Calculated properties

| crystal | space group | theory | mean Bader charge (Na) [e] | mean Bader charge (Pd) [e] | mean Bader charge (O) [e] |
|---|---|---|---|---|---|
| Na2O4Pd3 | #71 | r2SCAN meta-GGA | 0.86 | 0.79 | -1.02 |